## CsCl-type MgY, uniaxial strain ∥ [110]: +2.4%
CHGNet 0.3.0 (machine-learned potential) results
total energy per atom referenced to zero strain: 1.267 meV atom⁻¹
uniaxial stress (tension positive): 0.632 GPa

## beta-cristobalite silica [I-42d], under biaxial strain of +3% in the (001) plane
r²SCAN results
total energy per atom referenced to zero strain: 2.887 meV atom⁻¹
⟨σ∥⟩ (tension positive): 1.252 GPa

## AlSb [F-43m], +3% biaxial strain in the (110) plane, other dimensions held
PBE+D3 results
total energy per atom referenced to zero strain: 20.28 meV atom⁻¹
⟨σ∥⟩ (tension positive): 3.417 GPa

## rutile SnO2 [P42/mnm], -3% biaxial strain in the (001) plane
GGA-PBE results
total energy per atom referenced to zero strain: 20.60 meV atom⁻¹
⟨σ∥⟩ (tension positive): -8.715 GPa

## zinc blende SiGe [F-43m], under biaxial strain of -1.6% in the (001) plane
PET-OMat-S (machine-learned potential) results
total energy per atom referenced to zero strain: 5.260 meV atom⁻¹
⟨σ∥⟩ (tension positive): -2.372 GPa

## cubic boron arsenide [F-43m], under biaxial strain of +1.2% in the (110) plane
r²SCAN results
total energy per atom referenced to zero strain: 4.181 meV atom⁻¹
⟨σ∥⟩ (tension positive): 4.267 GPa

## B2PSb [R3m], uniaxial strain ∥ [0001]: +3%
MACE-MPA-0 (machine-learned potential) results
total energy per atom referenced to zero strain: 7.724 meV atom⁻¹
uniaxial stress (tension positive): 5.424 GPa

## SrZn2Sb2 [P-3m1], +4.5% biaxial strain in the (0001) plane, other dimensions held
r²SCAN results
total energy per atom referenced to zero strain: 36.82 meV atom⁻¹
⟨σ∥⟩ (tension positive): 4.311 GPa

## aluminum nitride, uniaxial strain ∥ [11-20]: -2.25%, transverse dimensions constant
rSCAN results
total energy per atom referenced to zero strain: 7.238 meV atom⁻¹
uniaxial stress (tension positive): -9.862 GPa

## GaAl2N3 [I4/mmm], ε_biax = -2.25% in the (100) plane, all other strains zero
GGA-PBEsol results
total energy per atom referenced to zero strain: 19.93 meV atom⁻¹
⟨σ∥⟩ (tension positive): -16.55 GPa

## zinc blende aluminum phosphide [F-43m], ε_biax = +2.4% in the (001) plane, all other strains zero
r²SCAN results
total energy per atom referenced to zero strain: 14.24 meV atom⁻¹
⟨σ∥⟩ (tension positive): 4.481 GPa

## InAlN2 [P3m1], under biaxial strain of -2.4% in the (10-10) plane
CHGNet 0.3.0 (machine-learned potential) results
total energy per atom referenced to zero strain: 11.81 meV atom⁻¹
⟨σ∥⟩ (tension positive): -5.786 GPa

## t-zirconia, ε_biax = -3.6% in the (001) plane, all other strains zero
GGA-PBE results
total energy per atom referenced to zero strain: 56.31 meV atom⁻¹
⟨σ∥⟩ (tension positive): -23.33 GPa

## B1 lead sulfide, under biaxial strain of +1.2% in the (001) plane
r²SCAN results
total energy per atom referenced to zero strain: 3.340 meV atom⁻¹
⟨σ∥⟩ (tension positive): 1.678 GPa

## cesium auride [Pm-3m], uniaxial strain ∥ [001]: -3.6%, transverse dimensions constant
MACE-MPA-0 (machine-learned potential) results
total energy per atom referenced to zero strain: 3.414 meV atom⁻¹
uniaxial stress (tension positive): -0.739 GPa

## SnPb2S3 [I4/mmm], uniaxial strain ∥ [001]: +1.5%
AM05+SOC results
total energy per atom referenced to zero strain: 2.222 meV atom⁻¹
uniaxial stress (tension positive): 1.860 GPa

## C40 vanadium disilicide, ε_biax = -4.5% in the (10-10) plane, all other strains zero
PET-OMat-S (machine-learned potential) results
total energy per atom referenced to zero strain: 85.23 meV atom⁻¹
⟨σ∥⟩ (tension positive): -26.43 GPa

## MoSi2-type OsAl2, under biaxial strain of -0.5% in the (110) plane
SevenNet-l3i5 (machine-learned potential) results
total energy per atom referenced to zero strain: 0.671 meV atom⁻¹
⟨σ∥⟩ (tension positive): -1.554 GPa

## zinc-blende GaAs [F-43m], +3% biaxial strain in the (001) plane
Tersoff (force field) results
total energy per atom referenced to zero strain: 15.80 meV atom⁻¹
⟨σ∥⟩ (tension positive): 3.569 GPa

## ZrVTa2Ti2C6 [P3m1], under biaxial strain of -2% in the (0001) plane
PET-OMAD-S (machine-learned potential) results
total energy per atom referenced to zero strain: 14.11 meV atom⁻¹
⟨σ∥⟩ (tension positive): -11.12 GPa

## TiPdSi2 [Pmc2_1], uniaxial strain ∥ [001]: -3.6%
SevenNet-l3i5 (machine-learned potential) results
remark: doubtful: it relaxed to a cell whose proportions differ from the given one's by over 8%
total energy per atom referenced to zero strain: 4.086 meV atom⁻¹
uniaxial stress (tension positive): -2.237 GPa

## Al3PAs2 [P3m1], under biaxial strain of -1% in the (10-10) plane
GFN1-xTB (tight binding) results
total energy per atom referenced to zero strain: 1.671 meV atom⁻¹
⟨σ∥⟩ (tension positive): -1.259 GPa

## w-boron nitride [P6_3mc], under biaxial strain of -2.4% in the (10-10) plane
r²SCAN results
total energy per atom referenced to zero strain: 24.44 meV atom⁻¹
⟨σ∥⟩ (tension positive): -28.17 GPa

## indium phosphide, uniaxial strain ∥ [001]: +1.5%
GFN1-xTB (tight binding) results
total energy per atom referenced to zero strain: 0.891 meV atom⁻¹
uniaxial stress (tension positive): 0.736 GPa